Sc-Zn-In compound Sc2Zn3In3 (P-6m2) by r2SCAN meta-GGA → worst-axis ρ_0λ 17.7 ×10⁻¹⁶ Ω m²